{"formula": "Mg2HfN2", "sg": "P-3m1, No. 164", "case": "spin-orbit: if heavy", "xc": "the bands' velocities (r2SCAN, with PBEsol's spin-orbit correction)", "Drude plasma frequency from r2SCAN, SOC-corrected where applicable [eV]": 3.96}